With DFT-r2SCAN, we obtain for Zr2Ca3O7 (#63) a cell volume V (48 atoms) of 655.2 Å³. Calculations on zinc-blende gallium nitride with DFT-PBEsol yield a cell volume V of 90.92 Å³ and a number of atoms in the cell of 8. With r²SCAN+D3, we obtain for α-alumina (#167) a unit cell volume (hexagonal axes) of 252.9 Å³ and a number of formula units Z of 6. Calculations on TiS (titanium monosulfide) (#187) with GFN1-xTB (tight binding) yield a unit cell volume (2 atoms) of 31.33 Å³ and a volume per atom of 15.66 Å³. With GFN1-xTB (tight binding), we obtain for Al2GaInP3As (#46) a unit cell volume of 726.5 Å³ and a number of formula units Z of 4. Calculations on ilmenite-type sodium bismuthate with DFT-PBE yield a unit cell volume (hexagonal axes, Z = 6) of 453.6 Å³. Calculations on W4(N2H)(N3)23 (P1) with HSE06+D3 yield a cell volume V (Z = 1) of 1147 Å³ and a volume per atom of 15.09 Å³. Calculations on VNbO4 (C2/m) with DFT-PBEsol yield a unit cell volume (Z = 4) of 297.8 Å³. Calculations on ThSi2-type BaGe2 (I41/amd) with HSEsol yield a unit cell volume of 326.2 Å³ and a number of formula units Z of 4. Calculations on TiZr4LiGe4 (#83) with DFT-PBEsol yield a unit cell volume (10 atoms) of 179.6 Å³ and a volume per atom of 17.96 Å³. With r²SCAN+rVV10, we obtain for CuSbCl6 (#146) a conventional cell volume (hexagonal axes) of 594.5 Å³ and a number of atoms in the cell of 24. With DFT-PBEsol, we obtain for Cs8AgAuBr6 (Immm) a cell volume (Z = 2) of 1496 Å³.